Simulation summary

- RuO2/AlN (10-10): DFT-r2SCAN interface energy per unit area -1.52 J/m²
- Ni/SiGe (001): DFT-r2SCAN interface energy per unit area -0.88 J/m²
- ZrSi on InAlP2(001): DFT-r2SCAN interface energy per unit area 0.53 J/m²
- Pd3Sn/4H-SiC (000-1): DFT-r2SCAN interface energy per unit area 0.95 J/m²
- TiN/β-Ga2O3 (100): DFT-r2SCAN interface energy per unit area 0.46 J/m²
- VSi2 on SiGe(110): DFT-r2SCAN interface energy per unit area 1.75 J/m²
- ScGe/Si (001): DFT-r2SCAN interface energy per unit area -0.120 J/m²
- IrO2/AlSb (110): DFT-r2SCAN interface energy per unit area -6.12 J/m²